Computed values

Crystal	Space group	System	Theory	Remark	Result
CdAg2SiSe2S2	C2, monoclinic	Al-on-Si substitution (Al_Si)	r2SCAN with HSE06 band edges	-	charge-state transition level (0/-) referenced to the VBM 0.15 eV; charge-state transition level (0/-) under the CBM 1.57 eV
Bi2HfBa	R-3m, rhombohedral	-1% isotropic strain within the (0001) plane	hybrid DFT (HSE06)	-	wavenumber of the lowest-lying optical phonon at the Brillouin zone centre (negative if imaginary) 71.89 cm⁻¹
Ac2LiHS3	Immm, orthorhombic	-	r2SCAN + spin-orbit coupling	-	spin-splitting energy ΔE (VB) 0.00 meV; linear spin-splitting coefficient for holes 0.00 eV Å; spin splitting of the conduction band 0.00 meV; coefficient α of the linear-in-k spin splitting in the conduction band 0.00 eV Å
diamond cubic Si	Fd-3m	Ge on Si's site next to interstitial Si	hybrid DFT (HSE06)	-	net spin magnetic moment ms at defect charge +2 0 μ_B; net spin magnetic moment ms at defect charge 0 0 μ_B; net spin magnetic moment ms at defect charge -1 1 μ_B
TiGeO4	P21/c, monoclinic	Sb-on-Ge substitution (Sb_Ge)	hybrid DFT (HSE06)	further charges may be stable	charge-state transition level (+/0) referenced to the VBM 3.04 eV; charge-state transition level (+/0) under the CBM 0.19 eV
ZnPbSn2P3Sb	P1	+1% biaxial strain in the (100) plane, other dimensions held	PET-OMAD-S (machine-learned potential)	without LO-TO splitting	highest optical phonon frequency at Γ 316 cm⁻¹
HgBaO2	P6322, hexagonal	-	DFT (r2SCAN)	-	electric field gradient Vzz at O 12.7 ×10²¹ V/m²; quadrupole asymmetry parameter for oxygen 0.07; O NQCC (absolute value) 7.88 MHz; max. NQR freq. (O) 2.36 MHz
Cu3Te4	C2/m, monoclinic	-	r2SCAN+rVV10	-	E_form 0.0 eV/atom
Ba3Bi4O	P21/c	-	r2SCAN+rVV10	-	E_above_hull 0.0 meV atom⁻¹; cohesive energy Ec 3.80 eV/atom; calculated density 7.38 g/cm^3; ΔEf with SOC -1.341 eV/atom
CdMgTe2	P-4m2, tetragonal	ε_biax = +2.4% in the (001) plane, all other strains zero	LAK	-	computed energy band gap 1.8 eV
OsI2F2	Cmmm, orthorhombic	-	r2SCAN+rVV10	-	electric field gradient Vzz at I -54.4 ×10²¹ V/m²; quadrupole asymmetry parameter for iodine 0.40; I NQCC (absolute value) 905 MHz; max. NQR freq. (I) 264 MHz; electric field gradient Vzz at F 12.2 ×10²¹ V/m²; quadrupole asymmetry parameter for fluorine 0.03
FeMnScC2	I-4m2, tetragonal	-	DFT (r2SCAN)	-	Mn NQCC (absolute value) 20.5 MHz; max. NQR freq. (Mn) 6.16 MHz; electric field gradient Vzz at Fe 1.91 ×10²¹ V/m²; quadrupole asymmetry parameter for iron 0.00; electric field gradient Vzz at C 2.02 ×10²¹ V/m²; quadrupole asymmetry parameter for carbon 0.19
zinc-blende InSb	F-43m	+1.2% uniaxial strain along [110]	PET-MAD-S 1.6 (machine-learned potential)	-	wavenumber of the lowest-lying optical phonon at the Brillouin zone centre (negative if imaginary) 173.0 cm⁻¹
BiNa7O6	R3, rhombohedral	-	DFT (LDA)	doubtful: it includes the strain energy of another functional's geometry	E_form -1.5 eV/atom
epsilon-InSe	-	-	DFT (LDA)	-	average volume per atom 28 Å3/atom
Na3BP2	P21/c, monoclinic	S-on-P substitution (S_P), Wyckoff position 4e (0.0, 0.72, 0.36), at the chemical potential limit most favorable to the defect	r2SCAN with HSE06 band edges	-	formation energy with the Fermi level at midgap 1.67 eV
WV	Amm2, orthorhombic	-	DFT (LDA)	-	computed energy band gap 0.0 eV
tetragonal YPO4(100) with a zircon-type ZrSiO4(100) overlayer	-	-	r2SCAN+rVV10	-	work of separation W_sep 2.11 J m⁻²; d_min (film–substrate) 2.21 Å; interface dipole potential 0.202 eV
FePO4	Cmcm	Fe 2p3/2 core level	hybrid DFT (HSE06)	-	core-level-to-VBM binding energy difference 706.93 eV
Y3Ga9Al2	Immm	(001) surface, ending in Y over 2 Ga	DFT (r2SCAN)	-	vacuum work function 3.9 eV
HfNiF6	R-3, rhombohedral	300 K	r2SCAN+U	-	median mean free path of heat carriers 14 nm; median group velocity of heat-carrying phonons 2.4 km s⁻¹; median lifetime of the phonons responsible for heat conduction 5.7 ps
RhNiO2	R-3m, rhombohedral	-	r2SCAN+U	-	electric field gradient Vzz at Ni 1.11 ×10²¹ V/m²; quadrupole asymmetry parameter for nickel 0.00; Ni NQCC (absolute value) 4.36 MHz; max. NQR freq. (Ni) 2.18 MHz; electric field gradient Vzz at Rh -6.26 ×10²¹ V/m²; quadrupole asymmetry parameter for rhodium 0.00
TiZnSiO5	Cc, monoclinic	-	DFT (r2SCAN)	-	ferroelectric switching barrier (upper bound) 21.9 meV atom⁻¹; polar well depth ΔE per atom (upper bound) 10.0 meV atom⁻¹; E_nonpolar − E_polar 13.4 meV atom⁻¹
AlY2Si2	Immm, orthorhombic	(1 2 1) slab, terminated by Y over Si	DFT (r2SCAN)	-	vacuum work function 3.4 eV